triclinic C28H26Cu2N6S4 (#2)
functional: r²SCAN+rVV10
energy of formation: 0.0 eV/atom